compound & symmetry & system & method & remark & result \\
\hline
YNi3Al9 & R32 & (0001) surface, ending in 3 Al over 3 Ni and, on the other side, ending in Y2Al3 over 3 Al & r2SCAN meta-GGA & - & mean surface excess energy per unit area 1.76 J/m2; average isotropic surface stress (positive = tensile) 1.3 N/m \\
TiTaC & P21/m & - & r²SCAN+SOC & - & heat of formation -0.74 eV atom⁻¹ \\
Ca2Rh5B2Bi & P4/mbm & - & r2SCAN meta-GGA & - & Im ε_inter at ħω = 3 eV 12; Im ε_inter at ħω = 5 eV 9.2 \\
FeRh5Pd2 & I4/mmm & - & r2SCAN meta-GGA & metallic, and in good metals electrons carry most of the heat & K/μ 2.24; longitudinal wave velocity 5.64 km s⁻¹; transverse acoustic velocity 2.99 km s⁻¹; average sound velocity 3.34 km s⁻¹; Debye temperature TD 413 K; minimum lattice thermal conductivity κ_min 1.1 W/(m K) \\